{"compound": "Cr2MnNi9", "space_group": "P4/mmm", "method": "r2SCAN", "Cr 3d projected DOS at the Fermi level (states/eV per Cr atom)": 1.71, "Mn 3d projected DOS at the Fermi level (states/eV per Mn atom)": 0.25, "Ni 3d projected DOS at the Fermi level (states/eV per Ni atom)": 0.88}
{"compound": "HgGaAlTe4", "space_group": "I-4", "method": "r2SCAN+rVV10", "ΔE_hull [meV atom⁻¹]": 2, "cohesive energy (E_coh) [eV per atom]": 2.90, "crystal density [g cm⁻³]": 5.98, "E_form (SOC) [eV per atom]": -0.398}
{"compound": "La4SiBiTe2", "space_group": "P2/m", "method": "r2SCAN+rVV10", "imaginary part of the interband dielectric function at 3 eV": 9.2, "imaginary part of the interband dielectric function at 5 eV": 9.4}
{"compound": "CsRbLi2SnSe4", "space_group": "P2", "method": "r2SCAN", "electron effective mass m* [m_0]": 0.38}
{"compound": "ScTa2S6", "space_group": "C2/m", "method": "r2SCAN+rVV10", "CIELAB lightness": 67, "a* (CIELAB colour)": -3, "CIELAB yellow-blue coordinate b*": 3, "chroma C*": 5}
{"compound": "C6H8CaO7", "space_group": "C2/m", "method": "r2SCAN+rVV10", "average Ca Bader charge [e]": 1.66, "average H Bader charge [e]": 0.48, "average C Bader charge [e]": 0.54, "average O Bader charge [e]": -1.25}
{"compound": "Al5P4As", "space_group": "I-4m2", "system": "at 1 GPa", "method": "r2SCAN", "relative change in volume ΔV/V_0 [%]": -1.103}
{"compound": "Ca2SeS", "space_group": "R-3m", "system": "T/K = 300", "method": "r2SCAN", "a-axis lattice thermal conductivity of a single 100 nm grain [W/mK]": 7.0, "lattice thermal conductivity κ_L of an individual 100 nm crystallite along the b axis [W/mK]": 7.0, "lattice thermal conductivity along the c axis within a single 100 nm grain [W/mK]": 6.4}